Compound & Space group & Theory & Cohesive energy with spin-orbit coupling [eV/atom] \\
\hline
Rb2PtH4 & P42/mnm & DFT (r2SCAN) & 2.75 \\